Crystal, Symmetry, Theory, Remark, Result
Fe2AlVO6, "R3, #146", r²SCAN+U, -, magnetic moment per formula unit 2.0 μB
Y2BiO2, "I4/mmm, #139", r²SCAN+rVV10, -, total magnetic moment 0.00 μB per formula unit
Co4B6O13, "I-43m, #217", HSE06, -, net magnetic moment 0.00 μB per formula unit
Li2Ag4O3, "C2/m, #12", GGA-PBEsol, -, magnetic moment 0.00 μB per formula unit
CoNi2Cu3, Pmmm, GGA-PBE, another spin order may be lower, total magnetic moment 2.71 μB/formula unit
Mn2InTiTe5, "P3m1, #156", r²SCAN+rVV10, -, total magnetic moment 0.00 μB/formula unit
LaIr6B4, P6/mmm, r²SCAN, -, total spin moment 0.00 μB/formula unit
Cu9Cd3O16, P-4, r²SCAN+U, the magnetic order is undecided, net magnetic moment per formula unit 1.00 μB
Pt6InGa5, "P-62m, #189", r²SCAN, -, net magnetic moment 0.00 μB per formula unit
Y2MnNi4As3, "P-4m2, #115", MS1, another spin order may be lower, net moment 4.03 μB per formula unit
LaWN2, P4/mmm, r²SCAN, -, total magnetic moment 0.00 μB/formula unit
Bi2B3Br3, "P1, #1", r²SCAN+rVV10, -, net magnetic moment 0.00 μB per formula unit
MnRuAl2, "Fm-3m, #225", r²SCAN, the magnetic order is undecided, net moment 3.4 μB/formula unit
Th3C2Te, "P-3m1, #164", GGA-PBEsol, -, magnetic moment per formula unit 0.00 μB
Cs2CdSnTe4, "I-42m, #121", r²SCAN, -, total magnetic moment 0.00 μB per formula unit
Mn6Fe6GeSi3, "R-3m, #166", r²SCAN, -, net moment 0.00 μB/formula unit
Mg2GaSbN4, Pc, r²SCAN, -, total spin moment 0.00 μB/formula unit
Li8CuO4(O2)3, "P4/mmm, #123", GGA-PBE, -, total magnetic moment 3.09 μB/formula unit
CaBiZnO2(AsO4), "P2_1/c, #14", r²SCAN, -, net magnetic moment 0.00 μB/formula unit
NaZn13-type LaCu13, -, r²SCAN+rVV10, -, net magnetic moment 0.00 μB per formula unit
Cu3PaSe4, P-43m, HSE06, -, total spin moment 0.00 μB per formula unit
SrV2O5, Pmmn, HSE06, -, total spin moment per formula unit 0.00 μB
PdPt3S4, "Pmmm, #47", HSEsol, -, net magnetic moment 0.00 μB per formula unit
CaScSb, "I4/mmm, #139", r²SCAN+rVV10, the magnetic order is undecided, magnetic moment 0.8 μB per formula unit